First-principles data

Calculations on BaAu3In2 (space group Cmcm, orthorhombic) with DFT-r2SCAN yield an interband contribution to ε_2 at 0.5 eV of 63, an interband contribution to ε_2 at 0.75 eV of 45, an interband contribution to ε_2 at 1 eV of 41, an interband contribution to ε_2 at 1.25 eV of 28, an interband contribution to ε_2 at 1.5 eV of 23 and an interband contribution to ε_2 at 2 eV of 16.
Calculations on Ni20Ga3B6 (space group Fm-3m) with DFT-r2SCAN yield an absorption cross section per unit volume of a small sphere in water from 400 to 700 nm of 18 μm²/μm³ and an absorption cross section per unit volume of a small sphere in water from 700 to 1350 nm of 4.8 μm²/μm³.
Calculations on HfPdCu (space group I4mm, tetragonal) (-1.5% (110) biaxial strain) with WC yield a DOS near E_F (about ±0.2 eV) of 0.396 states/eV per atom and an average Fermi velocity of 4.956 10⁵ m/s.
With MACE-MPA-0 (machine-learned potential), we obtain for CoPdAg2In (space group P3m1, trigonal) (+1.6% (0001) biaxial strain) an E_strain of 4.366 meV/atom and an average in-plane normal stress (+ tensile, − compressive) of 2.337 GPa.
With DFT-r2SCAN, we obtain for ZrFe4B4 (space group P42/nmc) a plasma frequency of 1.68 eV, a root-mean-square Fermi velocity of 1.83 ×10⁵ m/s, a ρλ of 35.4 ×10⁻¹⁶ Ω m², a minimum plasma frequency of 1.27 eV, a highest plasma frequency ω_p in any direction of 1.84 eV and a best-axis ρλ of 30.8 ×10⁻¹⁶ Ω m².
Calculations on LiCeP4O12 (space group C2/c, monoclinic) with r2SCAN+U shifted to the HSE06 gap yield a static refractive index n(0) of 1.56, a high-frequency dielectric constant ε_∞ of 2.43, an index of refraction at 589 nm of 1.57, a birefringence Δn at long wavelengths of 0.027, a birefringence at 589 nm of 0.027 and an Abbe number of 97.
With DFT-r2SCAN, we obtain for the 119Sn Mössbauer spectrum of Pd4Pt4Sn (space group I4/mmm) an isomer shift at Sn nuclei (CaSnO3 or SnO2 standard) of 1.25 mm/s, a quadrupole splitting ΔE_Q of Sn of -0.17 mm/s, an electric field gradient V_zz at Sn of 2.06 ×10²¹ V/m² and an electric field gradient asymmetry η at the tin nucleus of 0.00.
Calculations on Cd3SeS2 (space group Fdd2, orthorhombic) with r2SCAN+rVV10 and r2SCAN (remark: signs depend on the cell's orientation) yield a piezoelectric constant e15 of -0.30 C/m2, a piezoelectric constant e24 of 0.30 C/m2, a piezoelectric constant e31 of -0.29 C/m2, a piezoelectric constant e32 of 0.30 C/m2 and a piezoelectric constant e33 of 0.00 C/m2.
With DFT-HSE06, we obtain for NiTeSe (space group Pmn21, orthorhombic) a calculated smallest direct gap of 0.78 eV.
With DFT-PBEsol, we obtain for SiGe (space group I213) (on the lattice of SiSn) (remark: doubtful) an intrinsic resistivity at 300 K of 41.5 uOhm cm.
With r2SCAN+U, we obtain for Ce6AmO12 (space group R-3, rhombohedral) a distance between the nearest americium and oxygen atoms of 2.29 angstrom and a distance between the nearest cerium and oxygen atoms of 2.30 angstrom.
With PET-OMat-S+D3(BJ) (machine-learned potential), we obtain for chalcopyrite ZnSiAs2 (-2.4% (110) biaxial strain) an E_strain of 11.97 meV/atom and an average in-plane normal stress (+ tensile, − compressive) of -3.735 GPa.